Simulation summary

crystal	space group	system	method	remark	calculated electronic band gap [eV]
CsHgAmSe3	Cmcm	-	HSE	-	1.02
C11H11FN2OS	P-1	-	HSE	-	4.13
NbPd9Al2	P4/mmm	-	r²SCAN	-	0.00
SmYb4O(BO3)3	Cm	-	HSE	4f levels left out	1.57
Cs3K7BaSb4	R3m	-	HSE	-	1.41
SrIrGaSn	R3m	-	HSE	-	0.00
C28H10F8S4	P2_1/c	-	HSE06+D3	-	2.30
Ni4ZnAl	C2/m	(100) surface, 11.5 Å film	GAM	-	0.00
scandium monoselenide (ScSe)	P6_3/mmc	-	HSE	-	0.00
Ca2IrGaO6	C2/m	-	BLYP	-	0.00
Na5TlBr6	C2/m	-	HSE	-	4.67
ordered Cd0.2Zn0.8Te	P3m1	-	HSE	-	1.86